1. (0001) hcp Co surface (P6₃/mmc), film 17.9 angstroms in thickness: PBEsol+DMFT Sommerfeld coefficient γ 15.64 mJ/(mol K²)
2. ZrCo₂Ga₅ (I4/mmm): r2SCAN meta-GGA ΔE_hull 20 meV per atom, energy of cohesion 4.02 eV per atom, density of states at the Fermi level 0.38 per eV per atom, band-structure Sommerfeld coefficient γ_band 7.20 mJ/(mol K²), ρ_calc 8.04 g/cm3
3. TiW₇ (P4/mmm): r2SCAN meta-GGA ΔE_hull 0.0 meV per atom, energy of cohesion 7.62 eV per atom, density of states at the Fermi level 0.35 per eV per atom, band-structure Sommerfeld coefficient γ_band 6.64 mJ/(mol K²), ρ_calc 17.5 g/cm3, formation energy with SOC -0.056 eV per atom
4. AuSn₂Te (R3̄m): r2SCAN+rVV10 ΔE_hull 46 meV per atom, energy of cohesion 3.48 eV per atom, density of states at the Fermi level 0.42 per eV per atom, band-structure Sommerfeld coefficient γ_band 3.96 mJ/(mol K²), ρ_calc 8.92 g/cm3, formation energy with SOC -0.162 eV per atom
5. Pd₆PtBi₂ (C2/m): r2SCAN meta-GGA ΔE_hull 32 meV per atom, energy of cohesion 4.05 eV per atom, density of states at the Fermi level 0.55 per eV per atom, band-structure Sommerfeld coefficient γ_band 11.61 mJ/(mol K²), ρ_calc 13.52 g/cm3, formation energy with SOC -0.117 eV per atom
6. CoRhPt (I4mm): r2SCAN meta-GGA ΔE_hull 21 meV per atom, energy of cohesion 5.35 eV per atom, density of states at the Fermi level 0.64 per eV per atom, band-structure Sommerfeld coefficient γ_band 4.50 mJ/(mol K²), ρ_calc 14.56 g/cm3, formation energy with SOC -0.065 eV per atom
7. Rb₄Pu₃ZrSe₈ (R3̄m): r2SCAN+rVV10 ΔE_hull 12 meV per atom, energy of cohesion 4.38 eV per atom, density of states at the Fermi level 0.56 per eV per atom, band-structure Sommerfeld coefficient γ_band 21.1 mJ/(mol K²), ρ_calc 6.09 g/cm3, formation energy with SOC -1.730 eV per atom
8. Co₂Ni₂Pt₃ (C2/m): r2SCAN meta-GGA ΔE_hull 90 meV per atom, energy of cohesion 5.16 eV per atom, density of states at the Fermi level 0.84 per eV per atom, band-structure Sommerfeld coefficient γ_band 13.93 mJ/(mol K²), ρ_calc 15.17 g/cm3, formation energy with SOC -0.036 eV per atom
9. Lu₃HfN₄ (Pm3̄m): r2SCAN, harmonic, at constant volume harmonic vibrational heat capacity at 298 K calculated with r2SCAN 161.6 J/(mol K)
10. Ta₂Nb₅Co₆ (R3̄m): r2SCAN meta-GGA ΔE_hull 39 meV per atom, energy of cohesion 5.98 eV per atom, density of states at the Fermi level 0.92 per eV per atom, band-structure Sommerfeld coefficient γ_band 28.2 mJ/(mol K²), ρ_calc 10.54 g/cm3, formation energy with SOC -0.108 eV per atom
11. Y₅Ir₂Te₂ (Cmce): r2SCAN+rVV10 ΔE_hull 12 meV per atom, energy of cohesion 5.84 eV per atom, density of states at the Fermi level 0.46 per eV per atom, band-structure Sommerfeld coefficient γ_band 9.72 mJ/(mol K²), ρ_calc 7.74 g/cm3, formation energy with SOC -1.172 eV per atom
12. Ca₂Au₅Ge₂ (P4/mmm): r2SCAN meta-GGA ΔE_hull 79 meV per atom, energy of cohesion 3.71 eV per atom, density of states at the Fermi level 0.25 per eV per atom, band-structure Sommerfeld coefficient γ_band 5.31 mJ/(mol K²), ρ_calc 11 g/cm3, formation energy with SOC -0.491 eV per atom
13. Ir₃InB (R3̄m): r2SCAN meta-GGA ΔE_hull 31 meV per atom, energy of cohesion 6.20 eV per atom, density of states at the Fermi level 0.53 per eV per atom, band-structure Sommerfeld coefficient γ_band 6.30 mJ/(mol K²), ρ_calc 16.15 g/cm3, formation energy with SOC -0.186 eV per atom
14. LuNi₂Ge₃ (I4/mmm): r2SCAN+DMFT at 600 K with a fixed double counting magnetic-ion PDOS normalized to the total DOS at the poorer DMFT gap edge (0 when the gap is absent or determined by a wide band) 0.00 %, electronic heat capacity coefficient by DMFT 6.852 mJ/(mol K²)
15. ZrTe3 (P21/m): r2SCAN+rVV10 entropy of lattice vibrations at 50 K 26.4 J/(mol K), entropy of lattice vibrations at 100 K 70.4 J/(mol K), entropy of lattice vibrations at 200 K 130.4 J/(mol K), entropy of lattice vibrations at 298 K 168.4 J/(mol K), entropy of lattice vibrations at 600 K 237.2 J/(mol K), entropy of lattice vibrations at 1000 K 288.0 J/(mol K)
16. Ca2Cu4AlGe3 (P-4m2): r2SCAN meta-GGA ΔE_hull 43 meV per atom, energy of cohesion 3.89 eV per atom, density of states at the Fermi level 0.36 per eV per atom, band-structure Sommerfeld coefficient γ_band 8.4 mJ/(mol K²), ρ_calc 5.62 g/cm3